DFT results

monoclinic Br5NdTb [P21/m]
functional: r2SCAN+rVV10
remark: 4f levels left out
energy above the hull (EAH): 0.0 meV atom⁻¹
volumetric mass density: 5.62 g/cm3
net non-4f magnetic moment: 0.00 μB per formula unit

C7H10N2 [P21/c]
functional: r2SCAN+rVV10
energy above the hull (EAH): 105 meV atom⁻¹
cohesive energy (E_coh): 4.69 eV/atom
volumetric mass density: 1.24 g/cm3

K2GeSi6O15 [Cc]
functional: r²SCAN
energy above the hull (EAH): 0.0 meV atom⁻¹
cohesive energy (E_coh): 5.97 eV/atom
volumetric mass density: 2.91 g/cm3

alpha-CrHgO4
functional: r²SCAN
energy above the hull (EAH): 0.0 meV atom⁻¹
cohesive energy (E_coh): 3.88 eV/atom
volumetric mass density: 6.07 g/cm3
formation energy with SOC: -1.320 eV/atom
experiment: density = 6.14 g/cm³

LaInTe2 [Amm2]
functional: r2SCAN+rVV10
energy above the hull (EAH): 0.0 meV atom⁻¹
cohesive energy (E_coh): 4.30 eV/atom
volumetric mass density: 6.81 g/cm3
formation energy with SOC: -1.322 eV/atom

orthorhombic FrHPd [Cmcm]
functional: r2SCAN+rVV10
energy above the hull (EAH): 0.0 meV atom⁻¹
volumetric mass density: 6.90 g/cm3
formation energy with SOC: -0.255 eV/atom

monoclinic CeCs2Li2O4 [C2/m]
functional: r²SCAN
energy above the hull (EAH): 0.0 meV atom⁻¹
cohesive energy (E_coh): 4.57 eV/atom
volumetric mass density: 5.35 g/cm3

orthorhombic FrP5 [Pmc21]
functional: r2SCAN+rVV10
energy above the hull (EAH): 1 meV atom⁻¹
volumetric mass density: 3.81 g/cm3
formation energy with SOC: -0.307 eV/atom

orthorhombic AtClSn [Pnma]
functional: r2SCAN+rVV10
energy above the hull (EAH): 0.0 meV atom⁻¹
volumetric mass density: 6.12 g/cm3
formation energy with SOC: -0.748 eV/atom

monoclinic K3Se3Si [C2/m]
functional: r2SCAN+rVV10
energy above the hull (EAH): 0.0 meV atom⁻¹
cohesive energy (E_coh): 3.48 eV/atom
volumetric mass density: 3.02 g/cm3

α-NH4B5O6(OH)4·2H2O
functional: r2SCAN+rVV10
energy above the hull (EAH): 4 meV atom⁻¹
cohesive energy (E_coh): 4.93 eV/atom
volumetric mass density: 1.65 g/cm3
experiment: density = 1.567 g/cm³

orthorhombic CdC10N2H8Br2 [Cmmm]
functional: r2SCAN+rVV10
energy above the hull (EAH): 193 meV atom⁻¹
cohesive energy (E_coh): 4.90 eV/atom
volumetric mass density: 2.53 g/cm3